{"formula": "Rh13Pt3", "sg": "Amm2", "xc": "PBEsol", "unit cell volume (32 atoms) [Å³]": 441.0}
{"formula": "hexagonal Zr6FeBi2", "sg": "P-62m, no. 189", "xc": "HSE06", "volume of the unit cell [Å³]": 196.4, "number of formula units Z": 1, "volume per atom [Å³]": 21.82}